Computed values

With HSE06, we obtain for SrAg2PbCl6 (strontium silver lead chloride) (space group R-3) (+0.75% strain applied along the [1-100] axis) a lowest optical phonon at the zone centre (negative if imaginary) of 13.16 cm⁻¹. With r2SCAN with HSE06 band edges, we obtain for Cl incorporated on the O sublattice in Li2GeO3 (space group Cmc21) (8b (0.15, 0.18, 0.4)) a zero phonon line (hole capture at charge -1) of 3.73 eV, a relaxation energy (hole capture at charge -1) of 1.41 eV, a mean phonon energy (hole capture at charge -1) of 54 meV, a lower bound on the Huang Rhys factor (hole capture at charge -1) of 26.0, a classical barrier to nonradiative capture (hole capture at charge -1) of 0.95 eV and an emission peak if radiative (hole capture at charge -1) of 2.32 eV.